- CeOs2B2(111) surface (Fddd, orthorhombic): RPBE DFT-RPBE adsorption energy Ead of molecularly adsorbed N2 -0.84 eV